{"compound": "RbCoOsP2", "space_group": "I-4m2", "method": "r2SCAN", "density of states at the Fermi energy including spin-orbit interaction [per eV per atom]": 0.32, "cohesive energy per atom with spin-orbit coupling (SOC) [eV/atom]": 4.55}